Simulation summary

| crystal | space group | method | result | measured |
|---|---|---|---|---|
| CaTa<sub>2</sub>O<sub>6</sub> | C2/m | hybrid DFT (HSE06) | high-frequency dielectric constant 3.53; refraction index 1.88; birefringence 0.169; sub-bandgap reflectance 0.093; electronic polarisability 13.5 Å³ per formula unit | - |
| alpha-BaZn<sub>2</sub>As<sub>2</sub> | - | DFT (r2SCAN) | high-frequency dielectric constant 12.5; ε<sub>ionic</sub> 10.2; refraction index 3.53; birefringence 0.074; sub-bandgap reflectance 0.312; electronic polarisability 21.9 Å³ per formula unit | - |
| Au3VSe4 | P-43m | r2SCAN and r2SCAN+rVV10 | high-frequency dielectric constant 9.24; ε<sub>ionic</sub> 1.05; refraction index 3.04; birefringence 0.000; sub-bandgap reflectance 0.255; electronic polarisability 36.9 Å³ per formula unit | - |
| FeAl<sub>2</sub>O<sub>4</sub> | I4<sub>1</sub>/amd | r2SCAN+U and HSE06 | high-frequency dielectric constant 3.33; ε<sub>ionic</sub> 7.83; refraction index 1.83; birefringence 0.045; sub-bandgap reflectance 0.085; electronic polarisability 7.07 Å³ per formula unit | FeAl2O4 (hercynite, Fd-3m): refractive index = 1.835 (at 589 nm) |
| ZnSiO<sub>3</sub> | Pbca | r2SCANh | high-frequency dielectric constant 2.96; lowest optical phonon frequency ω<sub>opt</sub>(Γ) 44 1/cm; maximum phonon frequency ω<sub>max</sub> at Γ (with NAC) 1152 1/cm | - |
| Ba<sub>4</sub>OF<sub>6</sub> | P4<sub>2</sub>/nmc | hybrid DFT (HSE06) | high-frequency dielectric constant 2.33; refraction index 1.53; birefringence 0.015; sub-bandgap reflectance 0.044; electronic polarisability 17.4 Å³ per formula unit | - |
| YInS2 | R3m | r2SCAN and r2SCAN+rVV10 | high-frequency dielectric constant 7.98; ε<sub>ionic</sub> 31.9; refraction index 2.82; birefringence 0.177; sub-bandgap reflectance 0.228; electronic polarisability 17.0 Å³ per formula unit | - |
| Cs<sub>2</sub>CoS<sub>2</sub> | Ibam | hybrid DFT (HSE06) | high-frequency dielectric constant 4.01; refraction index 2.00; birefringence 0.223; sub-bandgap reflectance 0.111; electronic polarisability 18.3 Å³ per formula unit | - |